orthorhombic Li2CaMg3Au6 (Cmmm, orthorhombic) by r²SCAN → unit-cell volume 433.9 Å³, number of atoms in the cell 24
rhombohedral PbTa6C3Ge4 (R3m, rhombohedral) by r²SCAN → cell volume V (hexagonal axes, 42 atoms) 757.1 Å³
WReO6 (P6/mmm) by r²SCAN → volume of the unit cell (Z = 3) 352.1 Å³, volume per atom 14.67 Å³
monoclinic Sc7Ga2Te2 (C2/m, monoclinic) by r2SCAN+rVV10 → cell volume 988.2 Å³, number of atoms in the cell 44
trigonal Nb4P3N (P-31m, trigonal) by r2SCAN+rVV10 → unit cell volume 940.2 Å³, number of atoms in the cell 64
cubic TaCu3 (Fm-3m, cubic) by PET-OMAD-S (machine-learned potential) → unit cell volume (16 atoms) 206.1 Å³, volume per atom 12.88 Å³
rhombohedral Sb2Te3 (R-3m) by vdW-DF-cx → unit cell volume (hexagonal axes) 477.9 Å³, number of atoms in the cell 15
hexagonal LuMn6AlGe5 (P-6m2, hexagonal) by r²SCAN → volume of the unit cell 195.4 Å³, number of atoms in the cell 13, volume per atom 15.03 Å³
rhombohedral K3NbSeTe3 (R3m, rhombohedral) by PET-OMat-S (machine-learned potential) → cell volume V (hexagonal axes) 939.7 Å³, number of atoms in the cell 24
trigonal LiAuB2C2 (P-3m1, trigonal) by GGA-PBE → volume of the unit cell 75.01 Å³, number of formula units Z 1
Cd5SSe2Te2 (Imm2) by PET-MAD-S 1.6 (machine-learned potential) → cell volume 490.2 Å³, number of formula units Z 2
monoclinic Mg2Ge3O8 (C2/m, monoclinic) by MACE-MPA-0+D3(BJ) (machine-learned potential) → cell volume 272.9 Å³, number of formula units Z 2, volume per atom 10.50 Å³
tetragonal strontium zirconate by rigid-ion Morse (force field) → volume of the unit cell (Z = 4) 282.4 Å³
trigonal Cd2SeTe (P3m1, trigonal) by GGA-PBE → unit cell volume 130.7 Å³, number of formula units Z 1
rhombohedral GaAlS3 (R3c, rhombohedral) by GGA-PBEsol → unit cell volume (hexagonal axes, 30 atoms) 524.6 Å³
hexagonal Ti2CrN (P63/mmc, hexagonal) by PET-OMat-S (machine-learned potential) → conventional cell volume (8 atoms) 100.0 Å³